{"compound": "CaAl2Si2-type BaMg2As2", "space_group": "P-3m1, no. 164", "system": "V_{As}, in the growth that favours it most", "method": "r2SCAN+rVV10 with HSE06 band edges", "remark": "further charges may be stable", "defect formation energy ΔH_D,q (q = +3, E_F = E_V) [eV]": -0.31, "defect formation energy ΔH_D,q (q = +2, E_F = E_V) [eV]": -0.43, "defect formation energy ΔH_D,q (q = +1, E_F = E_V) [eV]": 0.01, "defect formation energy ΔH_D,q (q = 0, E_F = E_V) [eV]": 1.65}
{"compound": "P2TeSe6", "space_group": "R3, no. 146", "method": "r2SCAN+rVV10", "first moment of the normalized phosphorus partial phonon density of states [cm⁻¹]": 366, "first moment of the normalized tellurium partial phonon density of states [cm⁻¹]": 109, "first moment of the normalized selenium partial phonon density of states [cm⁻¹]": 124}